Task: estimate the r2SCAN result for Ti2Ni2Al (P42/mnm, no. 136).
Answer: PDOS(EF) of titanium 3d orbitals per eV per atom of Ti 0.82, PDOS(EF) of nickel 3d orbitals per eV per atom of Ni 0.31 and PDOS(EF) of aluminum 3p orbitals per eV per atom of Al 0.34

Task: estimate the r2SCAN+rVV10 result for Na3PaTi2Te6 (C2/m).
Answer: PDOS(EF) of protactinium 6d orbitals per eV per atom of Pa 0.025, PDOS(EF) of protactinium 5f orbitals per eV per atom of Pa 0.49, PDOS(EF) of titanium 3d orbitals per eV per atom of Ti 0.34, PDOS(EF) of tellurium 5s orbitals per eV per atom of Te 0.001 and PDOS(EF) of tellurium 5p orbitals per eV per atom of Te 0.016

Task: estimate the r2SCAN result for La2ScAl3 (R-3m).
Answer: PDOS(EF) of lanthanum 5d orbitals per eV per atom of La 0.45, PDOS(EF) of lanthanum 4f orbitals per eV per atom of La 0.082, PDOS(EF) of scandium 3d orbitals per eV per atom of Sc 0.85 and PDOS(EF) of aluminum 3p orbitals per eV per atom of Al 0.19

Task: estimate the r2SCAN result for VMoRh2 (Cmmm, no. 65).
Answer: PDOS(EF) of vanadium 3d orbitals per eV per atom of V 1.20, PDOS(EF) of molybdenum 4d orbitals per eV per atom of Mo 0.85 and PDOS(EF) of rhodium 4d orbitals per eV per atom of Rh 0.40

Q: What does r2SCAN give for Zr7Co2Au2 (Imm2, no. 44)?
A: The PDOS(EF) of zirconium 4d orbitals per eV per atom of Zr is 0.87, the PDOS(EF) of cobalt 3d orbitals per eV per atom of Co is 0.47 and the PDOS(EF) of gold 5d orbitals per eV per atom of Au is 0.093.

Task: estimate the r2SCAN result for Ni6IrPt (P4/mmm, no. 123).
Answer: PDOS(EF) of nickel 3d orbitals per eV per atom of Ni 1.33, PDOS(EF) of iridium 5d orbitals per eV per atom of Ir 0.96 and PDOS(EF) of platinum 5d orbitals per eV per atom of Pt 0.69

Task: estimate the r2SCAN result for MnCo8 (I4/mmm, no. 139).
Answer: PDOS(EF) of manganese 3d orbitals per eV per atom of Mn 0.31 and PDOS(EF) of cobalt 3d orbitals per eV per atom of Co 0.51

Task: estimate the r2SCAN+rVV10 result for La3FeBi (P63/mmc, no. 194).
Answer: PDOS(EF) of lanthanum 5d orbitals per eV per atom of La 0.77, PDOS(EF) of lanthanum 4f orbitals per eV per atom of La 0.086, PDOS(EF) of iron 3d orbitals per eV per atom of Fe 0.21, PDOS(EF) of bismuth 6s orbitals per eV per atom of Bi 0.032 and PDOS(EF) of bismuth 6p orbitals per eV per atom of Bi 0.23